Calculated properties

At the DFT-PBEsol level, TaLaCa₂Se₆ (R3̄) shows a C13 of 42.97 GPa, a C33 of 76.56 GPa, a C44 of 29.49 GPa, a Poisson's ratio νH in the Hill approximation of 0.313, a vL (polycrystal) of 4.048 km s⁻¹ and a speed of sound (shear waves, polycrystal) of 2.113 km s⁻¹.
At the DFT-PBEsol level, Al₄AgCo₂ (R3̄m) shows a C13 of 64.96 GPa, a C33 of 271.5 GPa, a C44 of 40.25 GPa, a maximum spin magnetic moment on a single atom of 0.614 μ_B, a Poisson's ratio νH in the Hill approximation of 0.314 and a vL (polycrystal) of 5.869 km s⁻¹.
According to DFT-r2SCAN, LaFe2CoC (P4/mmm) has a C13 of 89.23 GPa, a C33 of 191.8 GPa, a C44 of 3.18 GPa, a maximum spin magnetic moment on a single atom of 2.595 μ_B and a Poisson's ratio νH in the Hill approximation of 0.435.
According to DFT (LDA), CsCl₃ (R3̄m) has a C13 of 1.88 GPa, a C33 of 68.48 GPa, a C44 of 3.92 GPa, a Poisson's ratio νH in the Hill approximation of 0.310, a vL (polycrystal) of 3.030 km s⁻¹ and a speed of sound (shear waves, polycrystal) of 1.591 km s⁻¹.
At the DFT-PBEsol level, ordered Cs₀.₅K₁.₅Se (P4̄m2) shows a C13 of 10.21 GPa, a C33 of 27.96 GPa, a C44 of 4.56 GPa, a Poisson's ratio νH in the Hill approximation of 0.328, a vL (polycrystal) of 2.949 km s⁻¹ and a speed of sound (shear waves, polycrystal) of 1.493 km s⁻¹.